Calculated properties

PET-OMat-S (machine-learned potential) predicts that Ga₃P₂As [I4̄m2, No. 119] (-3% equibiaxial strain in (001), other strain components zero) has a lowest zone-center optical phonon frequency (negative if imaginary) of 73.07 cm^-1.

PBEsol gives GaInPSb [Pmm2, No. 25] (+1% biaxial strain parallel to (100)) a lowest zone-center optical phonon frequency (negative if imaginary) of 52.80 cm^-1, an average lattice thermal conductivity at 300 K of 15.07 W/mK and a mean phonon thermal conductivity κph at 300 K, excluding phonon-isotope scattering of 15.28 W/mK.

r2SCAN gives MgNiCoMn [F4̄3m, No. 216] a lowest zone-center optical phonon frequency (negative if imaginary) of 185.7 cm^-1.

r2SCAN gives Ga₅In₂Sb₄As₃ [Cm, No. 8] a lowest zone-center optical phonon frequency (negative if imaginary) of 39.90 cm^-1.